First-principles data

Task: estimate the HSE06 result for wurtz-stannite Li<sub>2</sub>CdGeO<sub>4</sub>.
Answer: unit-cell volume 187.2 Å³ and number of formula units Z 2

Task: estimate the rev-vdW-DF2 result for Zn<sub>2</sub>OF<sub>2</sub> (R3m).
Answer: unit-cell volume (hexagonal axes) 193.2 Å³ and number of formula units Z 3

Task: estimate the r2SCAN+rVV10 result for KY<sub>3</sub>O<sub>4</sub>F<sub>2</sub> (P-3m1).
Answer: unit cell volume (Z = 1) 147.6 Å³

Task: estimate the r2SCAN result for Sr<sub>2</sub>CdBi<sub>2</sub> (Cmc2<sub>1</sub>).
Answer: unit cell volume (Z = 4) 715.0 Å³

Task: estimate the r2SCAN+D3(BJ) result for Ba<sub>3</sub>NF<sub>3</sub> (Pm-3m).
Answer: volume of the unit cell 165.9 Å³ and number of formula units Z 1

Task: estimate the SCAN result for fluorite-type AuGa<sub>2</sub>.
Answer: unit-cell volume 217.5 Å³ and number of atoms in the cell 12

Q: What does r2SCAN give for Tl2Sc5N4 (P-3m1)?
A: The volume of the unit cell (Z = 1) is 160.8 Å³.

Task: estimate the PBE0 result for B2 IrAl (Pm-3m).
Answer: volume of the conventional unit cell 26.58 Å³ and number of formula units Z 1

Q: What does r2SCAN+rVV10 give for Tl2TbErSe4 (P2/m)?
A: The unit-cell volume is 226.2 Å³ and the number of atoms in the cell is 8.

Q: What does AM05 give for rock-salt hafnium carbide?
A: The unit cell volume is 97.68 Å³, the number of atoms in the cell is 8 and the volume per atom is 12.21 Å³.

Q: What does PBE+rVV10L give for WSeTe (P3m1)?
A: The cell volume V is 276.9 Å³ and the number of formula units Z is 4.

Q: What does MACE-MPA-0 (machine-learned potential) give for Al4P3As (R3m)?
A: The unit cell volume (hexagonal axes, 24 atoms) is 511.0 Å³ and the volume per atom is 21.29 Å³.

Q: What does r2SCAN+D3(BJ) give for AuInNI (R3m)?
A: The unit-cell volume (hexagonal axes, Z = 3) is 256.6 Å³.

Q: What does HSE06 give for Hf3Pb (Pm-3m)?
A: The volume of the unit cell (Z = 1) is 89.43 Å³ and the volume per atom is 22.36 Å³.

Task: estimate the SevenNet-l3i5 (machine-learned potential) result for NaAuPbSe<sub>2</sub> (P2/c).
Answer: cell volume V (10 atoms) 287.4 Å³ and volume per atom 28.74 Å³

Task: estimate the PBEsol result for Ge<sub>3</sub>Sn (R3m).
Answer: unit cell volume (hexagonal axes) 315.6 Å³ and number of formula units Z 3